formula & space group & method & result \\
\hline
AlGaP2 & R3m, no. 160 & r2SCAN & hole mass (in the ab plane) 0.45 m_e; hole mass (along c) 0.70 m_e \\
Hg2BrF2 & P-1, no. 2 & r²SCAN+rVV10 & hole mass (at 6° from b) 1.0 m_e; hole mass (at 20° from the normal to the bc plane) 1.7 m_e; hole mass (at 9° from the normal to the ab plane) 4.0 m_e \\
CaZn2Br6·6H2O & C2/m & r²SCAN+rVV10 & hole mass (along c) 1.1 m_e; hole mass (normal to the bc plane) 6.9 m_e; hole mass (along b) 12 m_e \\
TiCrF6 & P-1, no. 2 & r²SCAN+U & hole mass (at 37° from c) 3.9 m_e; hole mass (at 37° from b) 21 m_e; hole mass (at 6° from the normal to the bc plane) 38 m_e \\